r²SCAN run on monoclinic Zr₄MnNiP₂ [#6] finished: magnitude of the Ni quadrupole coupling constant = 8.60 MHz, highest Ni NQR frequency = 4.46 MHz
r²SCAN run on monoclinic Hf₃Fe₂Ga₄ [#12] finished: E_f = -0.4 eV atom⁻¹